First-principles data

Cs2NaP in #194 by r2SCAN => theoretical band gap 0.73 eV
wurtzite GaN, (0001)-plane biaxial strain: -2.25%, cell clamped out of plane by PBEsol+D3 => theoretical band gap 2.01 eV [measured: unstrained GaN (2H, P63mc): band gap = 3.4 eV]
K2Sr(O2)2 in P-4m2 by HSE06 => theoretical band gap 3.40 eV
ScAlN2 in #156 by HSE06 => theoretical band gap 4.40 eV
CdZnTe2 in #115 by PBEsol => theoretical band gap 0.83 eV
La2Ac2N2Te3 in C2/m by r²SCANh => theoretical band gap 1.82 eV
Cs2CdIBr3 in P4/nmm by HSE06 => theoretical band gap 3.27 eV
wurtzite ZnS in #186, -3% strain along the [0001] axis, no transverse cell relaxation by PBEsol => theoretical band gap 2.32 eV [measured: unstrained ZnS (2H, P63mc): band gap = 3.91 eV (2 K, gap at Gamma)]
AgSO4 in #72 by HSE06 => theoretical band gap 1.97 eV
zinc-blende ZnSe, -2.4% [001] uniaxial strain by GW (G0W0 from PBEsol) => theoretical band gap 2.28 eV [measured: unstrained ZnSe (cubic, F-43m): band gap = 2.8 eV]
delafossite AgTaN2 in R-3m by HSE06 => theoretical band gap 1.79 eV
Ca2VN3 in #15 by r²SCAN+rVV10 => theoretical band gap 2.00 eV
Zn2Ge3Sn3O8 in #99 by rev-vdW-DF2 => theoretical band gap 0.92 eV
LaCuTeS in P21/c by HSE06 => theoretical band gap 1.06 eV
Eu4As2O in I4/mmm by r2SCAN => theoretical band gap 0.00 eV
Cs2SrH4 in #139 by r²SCAN+rVV10 => theoretical band gap 3.19 eV